{"formula": "Ga₂BaGeO₆", "sg": "#146", "case": "R3-ordered, unlike-pair fraction 33%", "xc": "HSE", "energy relative to the R3̄ ordering with 67% unlike pairs [meV/atom]": 82.89}